First-principles data

When YCu2O2Cl in Cmmm is calculated with r2SCAN, the unit cell volume (Z = 2) is 203.2 Å³ and the volume per atom is 16.93 Å³.

We ran HSE06+D3 on triclinic C8H9NO in P-1, no. 2 and found that its unit cell volume is 344.8 Å³, its number of atoms in the cell is 38 and its volume per atom is 9.073 Å³.

When cubic Mo1 Ta2 Ti1 in F-43m, no. 216 is calculated with r²SCAN+rVV10, the unit cell volume is 269.0 Å³ and the number of atoms in the cell is 16.

When rhombohedral Ag1 Ir1 in R-3m, no. 166 is calculated with LDA, the unit cell volume (hexagonal axes) is 89.12 Å³, the number of formula units Z is 3 and the volume per atom is 14.85 Å³.

When cubic B1 Co6 Pb2 in Fm-3m, no. 225 is calculated with MACE-MPA-0 (machine-learned potential), the unit cell volume (36 atoms) is 463.6 Å³ and the volume per atom is 12.88 Å³.

We ran r2SCAN on SrMg4Ga in Cmcm and found that its unit cell volume (Z = 4) is 602.2 Å³ and its volume per atom is 25.09 Å³.

When rhombohedral antimony is calculated with r²SCAN+D3(BJ), the unit cell volume (hexagonal axes, 6 atoms) is 182.8 Å³.

When tetragonal Au6 Ni1 V1 in P4/mmm, no. 123 is calculated with PET-OMat-S (machine-learned potential), the unit cell volume is 134.0 Å³, the number of atoms in the cell is 8 and the volume per atom is 16.75 Å³.